Task: estimate the DFT (r2SCAN) result for orthorhombic TiCs2Se3 (No. 63) (-2% biaxial strain parallel to (010)).
Answer: lowest zone-center optical phonon frequency (negative if imaginary) 24.09 1/cm

Q: What does r²SCAN+U give for Na2PuO4 (Pbam)?
A: The energy above the convex hull is 0.0 meV atom⁻¹ and the mass per unit volume is 6.23 g cm⁻³.

Task: estimate the DFT (r2SCAN) result for Y4Ir7Si6 (Im-3m).
Answer: rms Fermi velocity 3.40 10⁵ m/s, Drude plasma frequency for E ∥ a 2.61 eV, ωp,b 2.61 eV and plasma frequency along the c axis 2.61 eV

Task: estimate the DFT (r2SCAN) result for hexagonal In5Zn (No. 187).
Answer: ħω_p (intraband, unscreened) 9.08 eV, lowest of the three principal unscreened plasma energies 8.50 eV, lowest bulk plasmon energy 11.11 eV, plasmonic FOM (−Re ε/Im ε) at 633 nm 3.7, αs (opaque sample) 8 % and visible light transmission (VLT) through a 10 nm film 15 %